First-principles data

r²SCAN+rVV10 run on Rb₃TaO₈ (I4̄2m) finished: contribution of {001} to the surface area of the equilibrium crystal shape (ECS) = 6.8 %